First-principles data

[r2SCAN+rVV10] Bi5Hg2Li5 in No. 107: spectral width of the hyperbolic region = 0.11 eV, C* (CIE L*C*h) = 1, CIELAB L* = 87, a* (CIE 1976 L*a*b*) = 1, CIE 1976 colour parameter b* = 0.00, plasma energy (minimum over polarisation directions) = 2.03 eV
[r²SCAN] TlHg2Sr in No. 123: spectral width of the hyperbolic region = 0.00 eV, C* (CIE L*C*h) = 12, CIELAB L* = 91, a* (CIE 1976 L*a*b*) = -4, CIE 1976 colour parameter b* = 11, plasma energy (minimum over polarisation directions) = 6.16 eV
[r²SCAN] SrNiSn2 in Cmcm: spectral width of the hyperbolic region = 0.00 eV, C* (CIE L*C*h) = 3, CIELAB L* = 71, a* (CIE 1976 L*a*b*) = 3, CIE 1976 colour parameter b* = -1, plasma energy (minimum over polarisation directions) = 3.85 eV
[r2SCAN+rVV10] Ta4NaO6 in No. 123: spectral width of the hyperbolic region = 0.00 eV, C* (CIE L*C*h) = 1, CIELAB L* = 66, a* (CIE 1976 L*a*b*) = 0.00, CIE 1976 colour parameter b* = -1, plasma energy (minimum over polarisation directions) = 3.19 eV
[r2SCAN+rVV10] AuScSi in No. 187: spectral width of the hyperbolic region = 0.00 eV, C* (CIE L*C*h) = 1, CIELAB L* = 76, a* (CIE 1976 L*a*b*) = 1, CIE 1976 colour parameter b* = -1, plasma energy (minimum over polarisation directions) = 1.21 eV
[r2SCAN+rVV10] CuSrP in No. 194: spectral width of the hyperbolic region = 0.00 eV, C* (CIE L*C*h) = 3, CIELAB L* = 73, a* (CIE 1976 L*a*b*) = -3, CIE 1976 colour parameter b* = 1, solar absorptivity of a planar surface = 63 %
[r²SCAN] AlZnLi in No. 74: spectral width of the hyperbolic region = 0.00 eV, C* (CIE L*C*h) = 2, CIELAB L* = 90, a* (CIE 1976 L*a*b*) = -2, CIE 1976 colour parameter b* = 0.00, plasma energy (minimum over polarisation directions) = 5.18 eV
[r²SCAN] Ni2BaS2 in No. 139: spectral width of the hyperbolic region = 0.00 eV, C* (CIE L*C*h) = 7, CIELAB L* = 62, a* (CIE 1976 L*a*b*) = -1, CIE 1976 colour parameter b* = 7, plasma energy (minimum over polarisation directions) = 0.73 eV
[r2SCAN+rVV10] Ti2CF2 in P-3m1: spectral width of the hyperbolic region = 1.53 eV, C* (CIE L*C*h) = 16, CIELAB L* = 69, a* (CIE 1976 L*a*b*) = 2, CIE 1976 colour parameter b* = 16, plasma energy (minimum over polarisation directions) = 0.26 eV
[r²SCAN] Pd2Ca7Sr in No. 99: spectral width of the hyperbolic region = 0.00 eV, C* (CIE L*C*h) = 13, CIELAB L* = 88, a* (CIE 1976 L*a*b*) = -3, CIE 1976 colour parameter b* = 13, plasma energy (minimum over polarisation directions) = 2.74 eV
[r²SCAN] Al9Rh2 in No. 14: spectral width of the hyperbolic region = 0.00 eV, C* (CIE L*C*h) = 4, CIELAB L* = 81, a* (CIE 1976 L*a*b*) = 1, CIE 1976 colour parameter b* = -4, plasma energy (minimum over polarisation directions) = 2.71 eV
[r²SCAN] PtYP in No. 187: spectral width of the hyperbolic region = 0.00 eV, C* (CIE L*C*h) = 7, CIELAB L* = 70, a* (CIE 1976 L*a*b*) = 4, CIE 1976 colour parameter b* = 6, plasma energy (minimum over polarisation directions) = 4.15 eV
[r²SCAN] InNi3C in No. 221: spectral width of the hyperbolic region = 0.00 eV, C* (CIE L*C*h) = 16, CIELAB L* = 71, a* (CIE 1976 L*a*b*) = 2, CIE 1976 colour parameter b* = 16, plasma energy (minimum over polarisation directions) = 3.99 eV
[r²SCAN] Al3Ca2Li in No. 166: spectral width of the hyperbolic region = 0.00 eV, C* (CIE L*C*h) = 5, CIELAB L* = 81, a* (CIE 1976 L*a*b*) = 5, CIE 1976 colour parameter b* = 2, plasma energy (minimum over polarisation directions) = 3.53 eV
[r2SCAN+rVV10] SnSb in R3m: spectral width of the hyperbolic region = 0.00 eV, C* (CIE L*C*h) = 0.00, CIELAB L* = 95, a* (CIE 1976 L*a*b*) = 0.00, CIE 1976 colour parameter b* = 0.00, plasma energy (minimum over polarisation directions) = 6.82 eV
[r²SCAN] AlAu2 in No. 62: spectral width of the hyperbolic region = 0.00 eV, C* (CIE L*C*h) = 1, CIELAB L* = 85, a* (CIE 1976 L*a*b*) = 1, CIE 1976 colour parameter b* = 0.00, plasma energy (minimum over polarisation directions) = 4.92 eV
[r²SCAN] Th2CSb in No. 166: spectral width of the hyperbolic region = 0.27 eV, C* (CIE L*C*h) = 13, CIELAB L* = 68, a* (CIE 1976 L*a*b*) = 13, CIE 1976 colour parameter b* = 3, plasma energy (minimum over polarisation directions) = 1.36 eV
[r2SCAN+rVV10] CrB-type CaSi in No. 63: spectral width of the hyperbolic region = 0.00 eV, C* (CIE L*C*h) = 6, CIELAB L* = 69, a* (CIE 1976 L*a*b*) = -6, CIE 1976 colour parameter b* = -3, plasma energy (minimum over polarisation directions) = 1.95 eV
[r²SCAN] Au2CaSi2 in No. 139: spectral width of the hyperbolic region = 0.00 eV, CIELAB L* = 71, plasma energy (minimum over polarisation directions) = 5.48 eV, plasmonic quality factor −ε1/ε2 at 633 nm = 0.00
[r²SCAN] Ni2TiScSi2 in No. 11: spectral width of the hyperbolic region = 0.00 eV, C* (CIE L*C*h) = 3, CIELAB L* = 77, a* (CIE 1976 L*a*b*) = 0.00, CIE 1976 colour parameter b* = 3, plasma energy (minimum over polarisation directions) = 1.46 eV
[r2SCAN+rVV10] PbSc2C MAX phase: spectral width of the hyperbolic region = 0.46 eV, C* (CIE L*C*h) = 12, CIELAB L* = 78, a* (CIE 1976 L*a*b*) = -4, CIE 1976 colour parameter b* = 12, plasma energy (minimum over polarisation directions) = 1.58 eV
[r2SCAN+rVV10] In2MgTe in No. 123: spectral width of the hyperbolic region = 0.94 eV, C* (CIE L*C*h) = 3, CIELAB L* = 83, a* (CIE 1976 L*a*b*) = -2, CIE 1976 colour parameter b* = 2, plasma energy (minimum over polarisation directions) = 0.82 eV
[r²SCAN] CaSb2 in No. 11: spectral width of the hyperbolic region = 0.00 eV, C* (CIE L*C*h) = 2, CIELAB L* = 79, a* (CIE 1976 L*a*b*) = -1, CIE 1976 colour parameter b* = 2, plasma energy (minimum over polarisation directions) = 1.09 eV
[r²SCAN] Ag2MgCa in No. 225: spectral width of the hyperbolic region = 0.00 eV, C* (CIE L*C*h) = 3, CIELAB L* = 95, a* (CIE 1976 L*a*b*) = 0.00, CIE 1976 colour parameter b* = 3, plasma energy (minimum over polarisation directions) = 6.57 eV
[r2SCAN+rVV10] Ag3O in No. 162: spectral width of the hyperbolic region = 0.00 eV, C* (CIE L*C*h) = 5, CIELAB L* = 69, a* (CIE 1976 L*a*b*) = 0.00, CIE 1976 colour parameter b* = -5, plasma energy (minimum over polarisation directions) = 1.73 eV
[r²SCAN] PdCa3 in No. 63: spectral width of the hyperbolic region = 0.00 eV, C* (CIE L*C*h) = 15, CIELAB L* = 85, a* (CIE 1976 L*a*b*) = -3, CIE 1976 colour parameter b* = 15, plasma energy (minimum over polarisation directions) = 2.33 eV
[r²SCAN] CaBe2Ge2-type Pd2SrSb2: spectral width of the hyperbolic region = 0.00 eV, C* (CIE L*C*h) = 36, CIELAB L* = 76, a* (CIE 1976 L*a*b*) = 3, CIE 1976 colour parameter b* = 36, plasma energy (minimum over polarisation directions) = 2.57 eV
[r²SCAN] Al2Zn2Ca in No. 139: spectral width of the hyperbolic region = 0.00 eV, C* (CIE L*C*h) = 3, CIELAB L* = 80, a* (CIE 1976 L*a*b*) = -3, CIE 1976 colour parameter b* = -2, plasma energy (minimum over polarisation directions) = 6.00 eV
[r²SCAN] Tl6Ba in No. 166: spectral width of the hyperbolic region = 0.00 eV, C* (CIE L*C*h) = 4, CIELAB L* = 89, a* (CIE 1976 L*a*b*) = 0.00, CIE 1976 colour parameter b* = 4, plasma energy (minimum over polarisation directions) = 5.14 eV
[r²SCAN] Rh7Ti in No. 225: spectral width of the hyperbolic region = 0.00 eV, C* (CIE L*C*h) = 3, CIELAB L* = 89, a* (CIE 1976 L*a*b*) = -1, CIE 1976 colour parameter b* = 3, plasma energy (minimum over polarisation directions) = 7.11 eV
[r2SCAN+rVV10] Th2KSe4S2 in No. 71: spectral width of the hyperbolic region = 1.87 eV, C* (CIE L*C*h) = 11, CIELAB L* = 63, a* (CIE 1976 L*a*b*) = 3, CIE 1976 colour parameter b* = 11, plasma energy (minimum over polarisation directions) = 0.11 eV
[r²SCAN] Zn5Li7Ge3 in No. 42: spectral width of the hyperbolic region = 0.00 eV, C* (CIE L*C*h) = 18, CIELAB L* = 60, a* (CIE 1976 L*a*b*) = 10, CIE 1976 colour parameter b* = -15, plasma energy (minimum over polarisation directions) = 4.51 eV